According to PBE, Li4I3Cl in Pm-3m (remark: doubtful: the cell and its end members may not have kept one structure) has an energy of mixing from LiCl and LiI in the Fm-3m structure of 49.59 meV/atom.